compound; symmetry; functional; remark; result
BaSr8In2; C2/m; DFT (r2SCAN); -; magnetic moment per formula unit 0.61 μB
Lu2PbSe4; #62; r2SCAN+rVV10; -; magnetic moment per formula unit 0.00 μB
MnFe7B8; Cm; DFT (r2SCAN); another spin order may be lower; magnetic moment 17.07 μB/formula unit
FeLaSi2; #63; DFT (r2SCAN); -; net magnetic moment per formula unit 0.00 μB
HgBe4Te2Se2; P3m1; DFT (r2SCAN); -; net moment per formula unit 0.00 μB
hexagonal GaP; -; DFT (r2SCAN); -; total spin moment 0.00 μB per formula unit
Hf2Lu2BS3; #164; DFT-PBE; -; magnetic moment 0.00 μB per formula unit
Co6CrW4Si; #166; DFT (r2SCAN); the magnetic order is undecided; net magnetic moment 0.01 μB/formula unit
Sn4Ir4Sr3; #217; r2SCAN+rVV10; -; total spin moment 0.00 μB/formula unit
Ni8Mn7TaSb8; #216; DFT (r2SCAN); -; net magnetic moment per formula unit 30.02 μB
GdAgRb2Cl6; #225; r2SCAN+rVV10; the magnetic order is undecided; magnetic moment per formula unit 7.0 μB
Co3Mo2Si Laves phase; -; DFT-PBEsol; -; total magnetic moment per formula unit 0.00 μB